Simulation summary

We ran DFT-r2SCAN on CuIn2SbO6 (R3) and found that its shear modulus is 48.1 GPa, its Young's modulus E is 128 GPa, its Poisson coefficient is 0.33, its crystallographic density Dx is 6.77 g cm⁻³, its bulk modulus is 119 GPa and its universal anisotropic index is 0.55.
We ran r²SCAN+rVV10 on Ta2RhSe6 (C2/m) and found that its shear modulus is 21.1 GPa, its Young's modulus E is 53.6 GPa, its Poisson coefficient is 0.27, its crystallographic density Dx is 7.76 g cm⁻³, its bulk modulus is 33.5 GPa and its universal anisotropic index is 5.2.
We ran r²SCAN+rVV10 on MgZnSe2 (Pna21) and found that its shear modulus is 21.3 GPa, its Young's modulus E is 56.9 GPa, its Poisson coefficient is 0.34, its crystallographic density Dx is 4.24 g cm⁻³, its bulk modulus is 58.4 GPa and its universal anisotropic index is 0.16.
When BaSrAgZn (Amm2) is calculated with DFT-r2SCAN, the shear modulus is 8.1 GPa, the Young's modulus E is 21.7 GPa, the Poisson coefficient is 0.34, the crystallographic density Dx is 4.85 g cm⁻³, the bulk modulus is 22.0 GPa and the universal anisotropic index is 0.60.
Experiment gives CoAl3.25 (alloy) a density of 4.034 g/cm³ (X-ray). When monoclinic Co4Al13 (C2/m) is calculated with DFT-r2SCAN, the shear modulus is 73.6 GPa, the Young's modulus E is 186 GPa, the Poisson coefficient is 0.26, the crystallographic density Dx is 4.09 g cm⁻³, the bulk modulus is 131 GPa and the universal anisotropic index is 0.20.
When K2TiS3 (C2/c) is calculated with r²SCAN+rVV10, the shear modulus is 12.4 GPa, the Young's modulus E is 32.8 GPa, the Poisson coefficient is 0.32, the crystallographic density Dx is 2.37 g cm⁻³, the bulk modulus is 29.4 GPa and the universal anisotropic index is 2.8.
When Mn2V3O8 (C2/m) is calculated with r²SCAN+U, the shear modulus is 48.4 GPa, the Young's modulus E is 131 GPa, the Poisson coefficient is 0.35, the crystallographic density Dx is 4.55 g cm⁻³, the bulk modulus is 147 GPa and the universal anisotropic index is 2.2.
When MoRuBe (Pnma) is calculated with r²SCAN+rVV10, the shear modulus is 130 GPa and the Young's modulus E is 334 GPa.
We ran r²SCAN+rVV10 on La4SnSeS2 (P2/m) and found that its shear modulus is 39.1 GPa, its Young's modulus E is 99.0 GPa, its Poisson coefficient is 0.27, its crystallographic density Dx is 5.95 g cm⁻³, its bulk modulus is 70.6 GPa and its universal anisotropic index is 1.7.
We ran DFT-r2SCAN on Y5Ru4Ag (P4/mmm) and found that its shear modulus is 44.0 GPa, its Young's modulus E is 115 GPa, its Poisson coefficient is 0.31, its crystallographic density Dx is 7.79 g cm⁻³, its bulk modulus is 102 GPa and its universal anisotropic index is 0.32.
When HfNiP2 (P4/nmm) is calculated with DFT-r2SCAN, the shear modulus is 83.7 GPa, the Young's modulus E is 216 GPa, the Poisson coefficient is 0.29, the crystallographic density Dx is 8.78 g cm⁻³, the bulk modulus is 169 GPa and the universal anisotropic index is 0.06.
We ran r²SCAN+U on Na4Fe3AlO8 (P1) and found that its shear modulus is 32 GPa and its Young's modulus E is 84 GPa.